DFT results

Formula & Symmetry & System & Functional & Remark & Result \\
\hline
Zr3Pd4Bi2Sb2 & I-42m & electrons & r2SCAN with spin–orbit coupling & The undoped crystal's own electrons and holes change the coefficient by 10 μV/K or more up to 10¹⁸ per cm³ at 600 K and up to 10¹⁹ at 900 K, and the second set's often at heavier doping and lower temperature too. Those values hang on the gap, and on giving electrons and holes the same relaxation time. HSE06 gives these bands a gap of 0.78 eV & max. power factor/τ (Seebeck magnitude ≥ 100 μV/K, T = 300 K) 13 ×10¹⁰ W/(m K² s) \\
FeSi-type OsSi & P213 & holes & HSE06 with spin–orbit coupling & - & highest power factor normalised by the relaxation time at room temperature 10 ×10¹⁰ W/(m K² s); highest power factor normalised by the relaxation time at 600 K 25 ×10¹⁰ W/(m K² s); highest power factor normalised by the relaxation time at 900 K 38 ×10¹⁰ W/(m K² s) \\